Calculated properties

formula  symmetry  case  method  remark  result
MoSe₆W₂  P6̄m2, No. 187  vacant Se site, 2h position, fractional coordinates 1/3, 2/3, 0.41  r2SCAN+rVV10 with HSE06 band edges  further charges may be stable  (0/-) acceptor level above the valence band 1.31 eV; (0/-) acceptor level below the conduction band 0.23 eV
glassy Mo₃₇W₁₃B₄₀N₁₀  -  -  DFT (r2SCAN)  a learned potential made the glass  cv (harmonic, 100 K) 0.130 kJ/(kg K); cv (harmonic, 150 K) 0.188 kJ/(kg K); cv (harmonic, 200 K) 0.231 kJ/(kg K); cv (harmonic, 250 K) 0.265 kJ/(kg K); cv (harmonic, 300 K) 0.289 kJ/(kg K); cv (harmonic, 400 K) 0.321 kJ/(kg K)